AMSET (on r2SCAN's bands) gives Ba2GeN6P2 in C2221 (wavelength: 248, thickness: 2000, diameter: 50, bias: 3, gap: HSE06, bands: semilocal) a mobility of electrons in the photodiode of 7.7 cm²/(V s) and a mobility of holes in the photodiode of 3.5 cm²/(V s).
AMSET (on r2SCAN's bands) gives Rb5TaTl2As4 in Pnma a mobility of electrons in the photodiode of 1.1 cm²/(V s) and a mobility of holes in the photodiode of 1.1 cm²/(V s).
AMSET (on r2SCAN's bands) gives Ba2MgO3 in C2/c a mobility of electrons in the photodiode of 6.2 cm²/(V s) and a mobility of holes in the photodiode of 1.6 cm²/(V s).